DFT results

DFT-HSE06 predicts that ZnBeSe₂ (I-42d) has a calculated energy band gap of 3.58 eV. DFT-HSE06 predicts that Ba₂Cd₂Sb₂O (I4/mmm) (cell parameters taken from Ba₂Sr₂Sb₂O) has a calculated energy band gap of 0.00 eV. LAK gives aluminate sodalite Ca₄Al₆WO₁₆ (I-43m) a calculated energy band gap of 4.22 eV. DFT-HSE06 predicts that C₆H₁₀N₂₀O₆ (P-1) has a calculated energy band gap of 2.71 eV.